Na2Cu3Ge4O12 (space group P-1) was studied in r²SCAN+U, where its saturation magnetization equals 0.046 T.
Within r2SCAN, Ca2CuRhO6 (space group P21/c) is found to have a saturation magnetization of 0.42 T and a P(E$_{F}$) of -100 %.